crystal; method; volume of the conventional unit cell [Å³]; number of atoms in the cell
L12 trinickel silicide; rev-vdW-DF2; 42.43; 4